DFT results

Within r²SCAN+rVV10, NaCa2YBr8 (sodium calcium yttrium bromide) (#10) is found to have an electron density of states mass of 4.4 m_e, an effective density of conduction states at 300 K of 2.3e+20 per cm³, a distance to the next conduction band of 0.00 eV, a hole mass of 5.6 m_e, a hole density of states mass of 6.8 m_e and an effective density of valence states at 300 K of 4.5e+20 per cm³.